formula, space group, theory, result
V4WMn3, P4/mmm, r²SCAN with spin–orbit coupling, magnetocrystalline anisotropy energy per unit volume -1.45 MJ/m³; E_MAE -0.14 meV per magnetic atom
stannite Cu₂MnSnSe₄, "I4̄2m, #121", r²SCAN with spin–orbit coupling, magnetocrystalline anisotropy energy per unit volume 0.11 MJ/m³; E_MAE 0.13 meV per magnetic atom
TiMnPtGa, "F4̄3m, #216", r²SCAN with spin–orbit coupling, magnetocrystalline anisotropy energy per unit volume -3.48 MJ/m³; E_MAE -1.3 meV per magnetic atom
V₂S, "P4/nmm, #129", r²SCAN with spin–orbit coupling, magnetocrystalline anisotropy energy per unit volume -0.11 MJ/m³
Mn₂TiF₈, "C2/m, #12", r²SCAN with spin–orbit coupling, magnetocrystalline anisotropy energy per unit volume 0.13 MJ/m³; E_MAE 0.054 meV per magnetic atom
V₃Cr₂Ru₃, "Immm, #71", r²SCAN with spin–orbit coupling, magnetocrystalline anisotropy energy per unit volume 0.33 MJ/m³; E_MAE 0.055 meV per magnetic atom
FeSn₂F₁₁, "Ibam, #72", r²SCAN with spin–orbit coupling, magnetocrystalline anisotropy energy per unit volume 0.0020 MJ/m³; E_MAE 0.0023 meV per magnetic atom
Mn2Pd3Ag, P4/mmm, r²SCAN with spin–orbit coupling, magnetocrystalline anisotropy energy per unit volume -0.66 MJ/m³; E_MAE -0.19 meV per magnetic atom
CsLiMnCl4, P21/m, r²SCAN with spin–orbit coupling, magnetocrystalline anisotropy energy per unit volume 0.042 MJ/m³; E_MAE 0.050 meV per magnetic atom
Ag₃VF₈, "C222, #21", r²SCAN with spin–orbit coupling, magnetocrystalline anisotropy energy per unit volume 0.079 MJ/m³; E_MAE 0.11 meV per magnetic atom
MnPd₉Ag₂, "P4/mmm, #123", r²SCAN with spin–orbit coupling, magnetocrystalline anisotropy energy per unit volume -0.14 MJ/m³; spin magnetization μ₀M 0.39 T
MnZrTe₃, "P2₁/m, #11", r²SCAN with spin–orbit coupling, magnetocrystalline anisotropy energy per unit volume 0.22 MJ/m³; E_MAE 0.18 meV per magnetic atom
Mn₂Ni₉Ir, "P4/mmm, #123", r²SCAN with spin–orbit coupling, magnetocrystalline anisotropy energy per unit volume 1.99 MJ/m³; E_MAE 0.15 meV per magnetic atom; hardness parameter κ 1.22; BH_max limit 336 kJ/m³; spin magnetization μ₀M 1.30 T
LaMnCuSi₂, "I4̄m2, #119", r²SCAN with spin–orbit coupling, magnetocrystalline anisotropy energy per unit volume -0.45 MJ/m³; E_MAE -0.25 meV per magnetic atom; spin magnetization μ₀M 0.51 T
MnGe₂Te₂F₂, "P4̄m2, #115", r²SCAN with spin–orbit coupling, magnetocrystalline anisotropy energy per unit volume -0.48 MJ/m³; E_MAE -0.44 meV per magnetic atom
MnAlGeO₅, "Pnnm, #58", r²SCAN with spin–orbit coupling, magnetocrystalline anisotropy energy per unit volume 0.67 MJ/m³; E_MAE 0.41 meV per magnetic atom
RbMn(NO₂)₃, "R3, #146", r²SCAN with spin–orbit coupling, magnetocrystalline anisotropy energy per unit volume 0.022 MJ/m³; E_MAE 0.019 meV per magnetic atom
LaFeIn₅, "P4/mmm, #123", r²SCAN with spin–orbit coupling, magnetocrystalline anisotropy energy per unit volume -0.78 MJ/m³; E_MAE -0.83 meV per magnetic atom
Cu₂MgCr₄S₈, "R3̄m, #166", r²SCAN with spin–orbit coupling, magnetocrystalline anisotropy energy per unit volume -0.047 MJ/m³; spin magnetization μ₀M 0.55 T
Fe2Ga3, P-3m1, r²SCAN with spin–orbit coupling, magnetocrystalline anisotropy energy per unit volume 1.11 MJ/m³
FePtAl2, P4/mmm, r²SCAN with spin–orbit coupling, magnetocrystalline anisotropy energy per unit volume -6.27 MJ/m³; E_MAE -2.1 meV per magnetic atom; spin magnetization μ₀M 0.44 T
CuMnSnS₄, "Imma, #74", r²SCAN with spin–orbit coupling, magnetocrystalline anisotropy energy per unit volume 0.15 MJ/m³; E_MAE 0.13 meV per magnetic atom; anisotropy field Ba 1.1 T; hardness parameter κ 1.27; BH_max limit 24 kJ/m³; spin magnetization μ₀M 0.35 T
CrFe2PtN, P4/mmm, r²SCAN with spin–orbit coupling, magnetocrystalline anisotropy energy per unit volume 6.53 MJ/m³; E_MAE 0.80 meV per magnetic atom; anisotropy field Ba 26 T; hardness parameter κ 4.55; BH_max limit 79 kJ/m³; spin magnetization μ₀M 0.63 T
Hg₂InF₈, "C2/m, #12", r²SCAN with spin–orbit coupling, magnetocrystalline anisotropy energy per unit volume 0.78 MJ/m³; E_MAE 0.39 meV per magnetic atom; spin magnetization μ₀M 0.07 T
VFeRhGa, "F4̄3m, #216", r²SCAN with spin–orbit coupling, magnetocrystalline anisotropy energy per unit volume -0.50 MJ/m³; E_MAE -0.16 meV per magnetic atom
Mg2MnTiN4, P2/m, r²SCAN with spin–orbit coupling, magnetocrystalline anisotropy energy per unit volume 0.022 MJ/m³; E_MAE 0.010 meV per magnetic atom
ZnMnTeO₆, "P3̄1c, #163", r²SCAN with spin–orbit coupling, magnetocrystalline anisotropy energy per unit volume 0.18 MJ/m³; E_MAE 0.11 meV per magnetic atom
NiPd₂Au, "P4/mmm, #123", r²SCAN with spin–orbit coupling, magnetocrystalline anisotropy energy per unit volume 1.01 MJ/m³; E_MAE 0.37 meV per magnetic atom
Cr₂MnIrN, "Pmm2, #25", r²SCAN with spin–orbit coupling, magnetocrystalline anisotropy energy per unit volume 13.9 MJ/m³; E_MAE 1.7 meV per magnetic atom
La2Mn2C2N, C2/m, r²SCAN with spin–orbit coupling, magnetocrystalline anisotropy energy per unit volume 0.52 MJ/m³; E_MAE 0.16 meV per magnetic atom
MgMn₂(PO₄)₂, "P1, #1", r²SCAN with spin–orbit coupling, magnetocrystalline anisotropy energy per unit volume 0.094 MJ/m³; E_MAE 0.048 meV per magnetic atom
KTcF₆, "Fm3̄m, #225", r²SCAN with spin–orbit coupling, magnetocrystalline anisotropy energy per unit volume -5.35 MJ/m³; E_MAE -6.1 meV per magnetic atom; spin magnetization μ₀M 0.13 T